DFT results

Task: estimate the DFT (r2SCAN) result for cubic Fe7Ni8Si8 (F-43m, no. 216).
Answer: net magnetization 1.04 μB per atom

Task: estimate the SOGGA result for a (0001) film of Mn2Ga2Si (about 10 Å thick (on the ordered crystal's own axes), with Al for the outermost Ga).
Answer: net magnetization 0.71 μB per atom

Task: estimate the DFT (r2SCAN) result for weberite-type Gd3NbO7 (Cmcm, no. 63).
Answer: net magnetization 0.00 μB per atom

Q: What does DFT (r2SCAN) give for orthorhombic CuMn3Pd4 (Fmmm, no. 69)?
A: The net magnetization is 0.00 μB per atom.